| Crystal | Space group | Theory | Result |
|---|---|---|---|
| tetragonal Cs2Pb2Cl3Br3 | P-4m2, #115 | PBEsol | volume of the conventional unit cell 380.5 Å³; number of formula units Z 1 |
| tetragonal YScInN3 | I4mm, #107 | PBEsol | volume of the unit cell (12 atoms) 153.2 Å³ |
| orthorhombic Nb2CN | Pmmn, #59 | r2SCAN | cell volume (8 atoms) 88.32 Å³; volume per atom 11.04 Å³ |
| tetragonal TiNbN2 | P4/mmm, #123 | PET-MAD-S 1.6 (machine-learned potential) | volume of the unit cell 40.76 Å³; number of formula units Z 1; volume per atom 10.19 Å³ |
| vacancy-ordered double perovskite Cs2PtCl6 | - | WC | volume of the conventional unit cell 1040 Å³; number of formula units Z 4; volume per atom 28.88 Å³ |
| tetragonal SrAuZnGa2 | I-4m2, #119 | r2SCAN | unit-cell volume 207.9 Å³; number of formula units Z 2 |
| tetragonal MoAs | I4_1md, #109 | PBEsol | unit cell volume (Z = 4) 127.3 Å³ |
| rhombohedral PtGa | R-3m, #166 | r2SCAN+rVV10 | conventional cell volume (hexagonal axes, 12 atoms) 205.9 Å³ |
| BeAg2GeS4 | I-4 | PET-OMat-S (machine-learned potential) | unit cell volume (Z = 2) 322.4 Å³ |
| monoclinic CsSrBr2Cl | Pm, #6 | PBEsol | volume of the conventional unit cell 196.8 Å³; number of atoms in the cell 5 |
| orthorhombic Cu3Sn | Pmmn, #59 | PBE | cell volume V (8 atoms) 117.2 Å³; volume per atom 14.65 Å³ |
| GeSiSO3 | P1 | PBE | volume of the unit cell 106.4 Å³; number of formula units Z 1; volume per atom 17.73 Å³ |
| RbO4I | I41/a | PBEsol | unit cell volume 460.8 Å³; number of formula units Z 4 |
| tetragonal Ca4BiTe2Br | I4/mmm, #139 | SOGGA11 | cell volume (16 atoms) 541.7 Å³; volume per atom 33.86 Å³ |
| tetragonal AgHg2AlSe4 | I-42m, #121 | r2SCAN | unit-cell volume 432.6 Å³; number of atoms in the cell 16 |
| tetragonal Ca4MgFe3O8 | P-4, #81 | r2SCAN+U | conventional cell volume 205.4 Å³; number of atoms in the cell 16 |
| rock-salt ZrN | Fm-3m, #225 | PBEsol | volume of the conventional unit cell 94.46 Å³; number of formula units Z 4; volume per atom 11.81 Å³ |
| orthorhombic YAlC | Cmcm, #63 | rev-vdW-DF2 | unit cell volume (Z = 4) 194.5 Å³ |
| GeSn10C | P3m1 | PBEsol | unit cell volume 367.4 Å³; number of formula units Z 1 |
| hexagonal Rb5CuSe3 | P-62m, #189 | PBE | unit cell volume (9 atoms) 372.6 Å³ |
| In3GaAlAs5 | R3m | r2SCAN | volume of the conventional unit cell (hexagonal axes) 785.5 Å³; number of atoms in the cell 30 |
| Zn3InGaO6 | R3m | WC | cell volume V (hexagonal axes, Z = 3) 392.8 Å³; volume per atom 11.90 Å³ |
| hexagonal RbScS2 | P6_3/mmc, #194 | PET-OMat-S (machine-learned potential) | unit cell volume 197.1 Å³; number of formula units Z 2 |
| tetragonal Au4Cu3In | I4/mmm, #139 | PBEsol | unit cell volume 246.0 Å³; number of atoms in the cell 16; volume per atom 15.38 Å³ |